DFT results

PET-OMat-S (machine-learned potential) gives K4Na2Li2Te3Se (Fmm2) a cell volume of 1535 Å³, a number of formula units Z of 4 and a volume per atom of 31.98 Å³.
MACE-MPA-0 (machine-learned potential) predicts that LuTaO4 (P2/c) has a cell volume of 151.5 Å³ and a number of formula units Z of 2.
DFT-r2SCAN predicts that Zr3Ti3Sn2Ge (P-62m) has a cell volume (9 atoms) of 179.6 Å³.
DFT-PBEsol gives SrPtPb6 (P4/mmm) a cell volume of 247.5 Å³ and a number of formula units Z of 1.
optB86b-vdW gives FIPbSeSr (P4/nmm) a cell volume of 287.0 Å³ and a number of formula units Z of 2.
PET-OMat-S (machine-learned potential) predicts that Mg₃SSeTe₂Zn (Pm) has a cell volume (8 atoms) of 227.6 Å³.
DFT-PBEsol gives Pb₃S₄Zn (Pmn2₁) a cell volume (Z = 2) of 388.8 Å³.
DFT-PBEsol gives AsSSc₃Se (Imm2) a cell volume of 226.1 Å³, a number of atoms in the cell of 12 and a volume per atom of 18.84 Å³.
DFT-r2SCAN gives CNNbTa (P6̄m2) a cell volume (Z = 2) of 89.22 Å³.
DFT-PBEsol gives WCo2Ni (P4/mmm) a cell volume of 45.17 Å³ and a number of formula units Z of 1.
r2SCAN+rVV10 predicts that Ba3Cu2O (P-6m2) has a cell volume (Z = 1) of 169.1 Å³.
DFT-r2SCAN predicts that epsilon-Au₃In has a cell volume (8 atoms) of 147.2 Å³ and a volume per atom of 18.40 Å³.
r2SCAN+D4 gives Li₆O₆U (R3̄m) a cell volume (hexagonal axes, Z = 3) of 442.4 Å³ and a volume per atom of 11.34 Å³.
DFT-r2SCAN gives BiCl₃ (R3̄c) a cell volume (hexagonal axes, 24 atoms) of 713.3 Å³.
r2SCAN+rVV10 predicts that Al₂Ca₃Si₂ (Immm) has a cell volume (14 atoms) of 340.0 Å³.
DFT-r2SCAN gives Pb3O4 (P42/mbc) a cell volume of 525.5 Å³ and a number of atoms in the cell of 28.
DFT (LDA) predicts that SiS2 (P21/c) has a cell volume (12 atoms) of 255.9 Å³.
r2SCAN+D3(BJ)-ATM predicts that CuInPd₂ (Fm3̄m) has a cell volume of 242.0 Å³, a number of atoms in the cell of 16 and a volume per atom of 15.12 Å³.
DFT (LDA) gives fcc Al a cell volume (4 atoms) of 63.32 Å³.
DFT-PBEsol gives AlCdInO₄ (R3m) a cell volume (hexagonal axes) of 256.3 Å³ and a number of formula units Z of 3.
DFT-r2SCAN gives As₄Ni₃PdZr₃ (Pm) a cell volume of 184.4 Å³ and a number of atoms in the cell of 11.
DFT-r2SCAN predicts that ClF3 (P21/c) has a cell volume (16 atoms) of 244.0 Å³.
r2SCAN+rVV10 gives CuInSe₂ (P2/m) a cell volume of 195.3 Å³ and a number of formula units Z of 2.
PET-MAD-S 1.6+D3(BJ) (machine-learned potential) predicts that Kr (P63/mmc) has a cell volume (2 atoms) of 94.02 Å³.